Calculated properties

1. ZnMnCrS4 (Imma), (1 0 1) surface, Mn termination above Zn and, on the other side, Zn termination above 4 S: r2SCAN average surface formation energy 0.74 J/m2, half the trace of the mean surface stress tensor (tensile positive) -0.4 N/m
2. BaSn4(PO4)6 (R-3): r2SCAN conduction-band effective mass 0.56 m0
3. CdP4 (P2_1/c), p-type conduction: r²SCAN + SOC (remark: The undoped crystal's own electrons and holes change the coefficient by 10 μV/K or more up to 10¹⁹ per cm³ at 900 K, and the second set's often at heavier doping and lower temperature too. Those values hang on the gap, and on giving electrons and holes the same relaxation time. r2SCAN usually makes a gap too narrow. HSE06 gives these bands a gap of 1.03 eV) maximum S²σ/τ at 300 K 12 ×10¹⁰ W/(m K² s), maximum S²σ/τ at 600 K 34 ×10¹⁰ W/(m K² s), maximum S²σ/τ at 900 K 56 ×10¹⁰ W/(m K² s)
4. Cu2Cr3AsS8 (R-3m): r2SCAN bulk elastic modulus 94 GPa
5. NaLiNpSe3 (P21/m): r²SCAN+rVV10 Np-projected spin moment magnitude from a calculation with spin-orbit coupling 2.83 μB
6. InTa7O19 (P-6c2): r2SCAN calculated VBM–CBM gap 2.66 eV
7. RbTiVBr6 (C2/c): r²SCAN+U+rVV10 average partial charge on rubidium by Bader partitioning 0.87 e, average partial charge on titanium by Bader partitioning 1.81 e, average partial charge on vanadium by Bader partitioning 1.36 e, average partial charge on bromine by Bader partitioning -0.67 e
8. Mg2LaPd (Cmcm), Cd substituting for Mg, 1 in 12: PBEsol substitution energy -0.23 eV
9. IrGe2 (Fm-3m), Ga_{Ge} defect, 1 in every 16 substituted: r2SCAN cell length a 5.917 Å, avg. dopant–NN distance (4 neighbors) 2.589 Å, atomic volume change ΔΩ/Ω0 -0.065 %
10. Te24O49 (P1): derived from HSE06, and from the study of self-trapping (r²SCAN+rVV10, with the carrier's self-interaction removed), with any spin-orbit correction calculated separation of the self-trapped hole level from the CBM (any SOC correction included in the gap) 1.56 eV
11. ZnO, S_{O}-Zn_{i} pair: r2SCAN Eb (positive means attraction) for S_{O} (q = 0) + Zn_{i} (q = +2) -> (S_{O}–Zn_{i}) (q = +2) 0.19 eV
12. Ti4FeAu (P4/mmm): PBEsol formation energy per atom -0.33 eV per atom